First-principles data

At the r²SCAN+D3 level, BaBrF₄La (space group R3m) shows a unit-cell volume (hexagonal axes) of 401.1 Å³ and a number of formula units Z of 3.
According to MACE-MPA-0 (machine-learned potential), Mg₄O₈PbSi (space group F4̄3m) has a cell volume V (56 atoms) of 624.0 Å³.
According to PBEsol, HfRuSn (space group F4̄3m) has a cell volume V of 247.4 Å³ and a number of formula units Z of 4.
At the PBEsol level, NiRh₄Ti₃ (space group P4/mmm) shows a cell volume (Z = 1) of 110.3 Å³ and a volume per atom of 13.79 Å³.
According to r²SCAN, B2 ScPt (space group Pm-3m) has a conventional cell volume (2 atoms) of 35.48 Å³.
At the PBE+rVV10L level, SSeSn₂ (space group P2₁/m) shows a conventional cell volume of 205.9 Å³ and a number of formula units Z of 2.
At the PBEsol level, Hf2Nb2Si3Ge (space group Pm) shows a unit cell volume of 129.0 Å³, a number of formula units Z of 1 and a volume per atom of 16.13 Å³.
According to optPBE-vdW, O₂ScSn (space group C2/m) has a unit cell volume of 123.2 Å³, a number of atoms in the cell of 8 and a volume per atom of 15.40 Å³.
At the PBEsol level, KNa4Ba (space group P-6m2) shows a cell volume of 539.0 Å³ and a number of formula units Z of 2.
At the PBEsol level, AlO₃Sc (space group R32) shows a cell volume (hexagonal axes) of 301.4 Å³, a number of atoms in the cell of 30 and a volume per atom of 10.05 Å³.
At the OFR2 level, BaGeZn (space group P6̄m2) shows a volume of the unit cell of 79.60 Å³ and a number of atoms in the cell of 3.
At the rev-vdW-DF2 level, Cl₁₂I₂Po₃Zr₃ (space group P2) shows a volume of the conventional unit cell of 638.0 Å³ and a number of formula units Z of 1.
According to r²SCAN, CdTe₅Zn₄ (space group I4̄m2) has a unit cell volume of 596.5 Å³, a number of formula units Z of 2 and a volume per atom of 29.83 Å³.
According to MACE-MPA-0 (machine-learned potential), B₂CoFe (space group P2₁/m) has a unit cell volume of 62.08 Å³ and a number of atoms in the cell of 8.
According to MACE-MPA-0 (machine-learned potential), Pb₆S₅Se (space group C2/m) has a cell volume of 666.2 Å³, a number of formula units Z of 2 and a volume per atom of 27.76 Å³.
At the MEAM (force field) level, Fe2Mn (space group P-3m1) (remark: not the ground state) shows a cell volume V of 35.94 Å³ and a number of formula units Z of 1.